| compound | symmetry | case | method | remark | result |
|---|---|---|---|---|---|
| SrCaAgIn | F-43m | - | r2SCAN meta-GGA | - | reflectance (λ = 450 nm) 52 %; reflectance (λ = 550 nm) 47 %; reflectance (λ = 633 nm) 37 %; reflectance (λ = 650 nm) 39 % |
| CrMnFe2 | Immm | - | r2SCAN meta-GGA | - | bare intraband plasma frequency ħω_p 3.91 eV; lowest principal unscreened plasma frequency 2.78 eV; position of the lowest plasmon resonance 16.17 eV; percentage of solar radiation absorbed by an opaque slab 43 %; visible transmittance T_vis at a film thickness of 10 nm 16 %; width of the energy range where the principal components of Re ε differ in sign 0.00 eV |
| Ba2EuCaMg2 | I4/mmm | - | HISS | not the ground state | near-Fermi-level density of states (DOS, window half-width ≈ 0.4 eV) 0.889 states/eV per atom; spin polarization ratio near the Fermi energy -1.50 %; maximum site-projected spin moment 7.107 μB |
| Li2InGa4 | C2/m | - | DFT (PBEsol) | - | ΔE_f -0.12 eV/atom |
| C26H18N8O6 | P-1 | - | r2SCAN+rVV10 | - | E above hull 308 meV/atom; cohesion energy 5.25 eV/atom; theoretical density 1.63 g/cc |
| CaFePtSi2 | I-4m2 | - | HSE12 | - | wavenumber of the lowest-lying optical phonon at the Brillouin zone centre (negative if imaginary) 174.8 cm⁻¹ |
| C10H6AgNO2 | C2/c | - | r2SCAN+rVV10 | - | E above hull 230 meV/atom; cohesion energy 5.39 eV/atom; theoretical density 2.33 g/cc |
| Ta2WMo2Si3 | C2/c | - | DFT-LDA | - | near-Fermi-level density of states (DOS, window half-width ≈ 0.4 eV) 0.507 states/eV per atom |
| NaIn3P2Te2 | P-4m2 | - | GAM | - | wavenumber of the lowest-lying optical phonon at the Brillouin zone centre (negative if imaginary) 25.28 cm⁻¹ |
| B6H10 | Cmc21 | - | r2SCAN+rVV10 shifted to the HSE06 gap | - | n(0) 1.72; ion-clamped dielectric constant 2.95; n(589 nm) 1.75; birefringence Δn at long wavelengths 0.066; birefringence at 589 nm 0.078; constringence 34 |
| SrNi2Te3O8Cl2 | P21/c | - | r2SCAN+U+rVV10 | - | magnetization M 0.00 μ_B/atom |
| La2Ni2Ga | Immm | at the lattice parameters of Y2Ni2Ga | r2SCAN meta-GGA | - | near-Fermi-level density of states (DOS, window half-width ≈ 0.2 eV) 0.672 states/eV per atom |
| YCoZn | Pnma | - | r2SCAN meta-GGA | - | Y-4d N(E_F) per eV per Y atom 0.74; Co-3d N(E_F) per eV per Co atom 0.67; Zn-3d N(E_F) per eV per Zn atom 0.012 |
| Li2In2TeSe3 | C2 | - | r2SCAN+rVV10 | - | volume per atom 27.4 Å3/atom |
| CrMnFe | I4mm | - | r2SCAN meta-GGA | - | magnetization M 1.17 μ_B/atom |
| Sc2IrPd | P4/mmm | - | r2SCAN meta-GGA | - | bulk modulus B_0 150 GPa |